DFT results

According to PET-MAD-S 1.6 (machine-learned potential), Si2GeC [P-4m2] has a unit cell volume (4 atoms) of 59.80 Å³.

At the LDA level, Pb2SiN4 [Pm, #6] shows a unit cell volume of 195.3 Å³, a number of formula units Z of 2 and a volume per atom of 13.95 Å³.

According to r2SCAN+rVV10, K2Na2BaP2 [R-3m] has a unit cell volume (hexagonal axes) of 597.4 Å³ and a number of formula units Z of 3.

At the OFR2 level, SrRuGe3 [I4mm] shows a unit cell volume of 200.3 Å³ and a number of formula units Z of 2.

At the r2SCAN level, La3AgSiS7 [P63] shows a unit cell volume of 555.1 Å³ and a number of formula units Z of 2.

At the PET-MAD-S 1.6+D3(BJ) (machine-learned potential) level, BiF3 [P63/mmc] shows a unit cell volume of 102.2 Å³, a number of formula units Z of 2 and a volume per atom of 12.78 Å³.

At the HSE06 level, Li4TiS4 [I-42m] shows a unit cell volume (18 atoms) of 368.3 Å³.

According to PBEsol, AuCuO2 [R-3m, #166] has a unit cell volume (hexagonal axes, 12 atoms) of 168.1 Å³.